{"formula": "cubic CdHg3S4", "sg": "P-43m", "xc": "MACE-MPA-0+D3(BJ) (machine-learned potential)", "volume of the conventional unit cell [Å³]": 207.1, "number of formula units Z": 1}
{"formula": "monoclinic Na2MgSiS4", "sg": "C2", "xc": "r2SCAN+rVV10", "volume of the conventional unit cell (16 atoms) [Å³]": 347.8}
{"formula": "tetragonal SbO2", "sg": "P42/mnm", "xc": "PBE+D3", "volume of the conventional unit cell (6 atoms) [Å³]": 82.69, "volume per atom [Å³]": 13.78}
{"formula": "monoclinic Nd4RhBr5", "sg": "C2/m", "xc": "r2SCAN+rVV10", "volume of the conventional unit cell [Å³]": 633.2, "number of formula units Z": 2, "volume per atom [Å³]": 31.66}
{"formula": "Sc5InN6", "sg": "P4/mmm", "xc": "r2SCAN", "volume of the conventional unit cell [Å³]": 140.2, "number of formula units Z": 1}
{"formula": "tetragonal SrAlAgSn2", "sg": "I-4m2", "xc": "PET-OMat-S (machine-learned potential)", "volume of the conventional unit cell (10 atoms) [Å³]": 267.3, "volume per atom [Å³]": 26.73}
{"formula": "tetragonal MgZr2Al", "sg": "P4/mmm", "xc": "optPBE-vdW", "volume of the conventional unit cell [Å³]": 82.42, "number of formula units Z": 1}
{"formula": "monoclinic InAl3Se6", "sg": "Cm", "xc": "PBEsol", "volume of the conventional unit cell [Å³]": 465.6, "number of formula units Z": 2, "volume per atom [Å³]": 23.28}
{"formula": "monoclinic ZnBr3", "sg": "C2", "xc": "PBEsol", "volume of the conventional unit cell [Å³]": 516.6, "number of formula units Z": 4}
{"formula": "Pt4Na7Sb", "sg": "R3", "xc": "PBEsol", "volume of the conventional unit cell (hexagonal axes, 36 atoms) [Å³]": 920.7}
{"formula": "trigonal IrNi3Au6Al2", "sg": "P3m1", "xc": "PBEsol", "volume of the conventional unit cell (12 atoms) [Å³]": 186.1}
{"formula": "rock-salt HfN", "xc": "PBE", "volume of the conventional unit cell [Å³]": 92.64, "number of formula units Z": 4, "volume per atom [Å³]": 11.58}